DFT results

* orthorhombic GeS: LDA (remark: doubtful: it relaxed to a cell whose proportions differ from the given one's by over 8%) volume of the unit cell 151.8 Å³, number of atoms in the cell 8
* KLiCdTe2 in P3m1: PBEsol volume of the unit cell 155.5 Å³, number of atoms in the cell 5, volume per atom 31.11 Å³
* ZrTaV2Se6 in C2/m: r2SCAN+rVV10 volume of the unit cell (Z = 2) 389.0 Å³
* C₄N₄O₄Ge in P2₁/c, no. 14: PET-MAD-S 1.6+D3(BJ) (machine-learned potential) volume of the unit cell 726.7 Å³, number of atoms in the cell 52
* C15 ZrFe₂ in Fd3̄m, no. 227: r2SCAN volume of the unit cell 358.1 Å³, number of formula units Z 8, volume per atom 14.92 Å³
* Mn₃HgS₃Te in Pmm2, no. 25: HSE06 (remark: not the ground state) volume of the unit cell 205.5 Å³, number of atoms in the cell 8, volume per atom 25.69 Å³
* CdZn₃Se₄ in P4̄3m, no. 215: PBEsol volume of the unit cell 190.6 Å³, number of formula units Z 1
* NaCaBO3 in C2/c: r2SCAN volume of the unit cell (24 atoms) 292.9 Å³, volume per atom 12.20 Å³